DFT results

La₃NiInS₇ in P6₃, #173, antimony substituting for sulfur (Sb(S)) (site 1 of 3), 1 out of 14 by GGA-PBEsol (remark: not the ground state) -> net spin moment of the cell 3 μB, largest spin moment on one atom 1.116 μB
scheelite-type lanthanum arsenate, tin substituting for arsenic (Sn(As)), 1 out of 4 by r2SCAN meta-GGA -> net spin moment of the cell 1 μB, largest spin moment on one atom 0.146 μB
SrInGeH in P3m1, #156, neutral vacant strontium site (Va(Sr)), 36-atom host supercell by r2SCAN+D3(BJ)-ATM (remark: doubtful: the moment doesn't fit the electron count, so bands are partly filled on this k-mesh) -> net spin moment of the cell 0.750 μB, largest spin moment on one atom 0.087 μB
HgZn₃Se₄ in P3m1, #156, silver substituting for mercury (Ag(Hg)), 1 out of 4 by PBEsol+D3 (remark: doubtful: the moment doesn't fit the electron count, so bands are partly filled on this k-mesh) -> net spin moment of the cell 0.554 μB, largest spin moment on one atom 0.068 μB
InGa₆AlN₈ in P4̄m2, #115, neutral vacant gallium site (Va(Ga)) (site 2 of 2), 32-atom host supercell by r2SCAN meta-GGA -> net spin moment of the cell 3 μB, largest spin moment on one atom 0.510 μB
Cs₂SnCl₃Br in I4mm, #107, antimony substituting for tin (Sb(Sn)), 1 out of 5 by GGA-PBEsol (remark: doubtful) -> net spin moment of the cell 0.105 μB, largest spin moment on one atom 0.028 μB
tetragonal strontium titanate, fluorine substituting for oxygen (F(O)) (6-fold site), 1 out of 24 by r2SCAN meta-GGA (remark: doubtful: the moment doesn't fit the electron count, so bands are partly filled on this k-mesh) -> net spin moment of the cell 0.625 μB, largest spin moment on one atom 0.089 μB
BiVO₄ (bismuth vanadate) in Pnna, #52, tungsten substituting for vanadium (W(V)), 1 out of 8 by r2SCAN meta-GGA -> net spin moment of the cell 1 μB, largest spin moment on one atom 0.401 μB
ilmenite CdSnO3 in R-3, Au substituting for Sn, 1 in 8 by PBEsol+U -> net spin moment of the cell 0.942 μB, largest spin moment on one atom 0.321 μB
HfZr₄Se₁₀ in C2/m, #12, neutral vacant selenium site (Va(Se)) (site 3 of 5), 30-atom host supercell by r2SCAN+D3(BJ)-ATM (remark: doubtful: the moment doesn't fit the electron count, so bands are partly filled on this k-mesh) -> net spin moment of the cell 1.028 μB, largest spin moment on one atom 0.280 μB
K₂AgCoH₆ in P3̄m1, #164, neutral vacant potassium site (Va(K)), 30-atom host supercell by GGA-PBEsol -> net spin moment of the cell 1 μB, largest spin moment on one atom 0.290 μB
AlSCl, neutral chlorine-on-sulfur antisite defect (Cl(S)) in a sheet, 36-atom host supercell by DFT-LDA (remark: doubtful) -> net spin moment of the cell 0.000 μB, largest spin moment on one atom 0.000 μB
NaAu₃TiTe₄ in P4̄3m, #215, neutral vacant titanium site (Va(Ti)), 36-atom host supercell by HSE06 hybrid DFT (remark: doubtful) -> net spin moment of the cell 2 μB
AlSiCN in P3m1, #156, vanadium substituting for silicon, 1 out of 18 by DFT-LDA -> net spin moment of the cell 1 μB, largest spin moment on one atom 1.002 μB
two-layer pseudowollastonite (calcium metasilicate), antimony substituting for calcium (Sb(Ca)) (site 2 of 2), 1 out of 6 by DFT-LDA -> net spin moment of the cell 0.998 μB, largest spin moment on one atom 0.327 μB
TiMnO₄ in P2₁/c, #14, neutral vacant titanium site (Va(Ti)), 36-atom host supercell by r2SCAN+rVV10 -> net spin moment of the cell 4 μB, largest spin moment on one atom 2.497 μB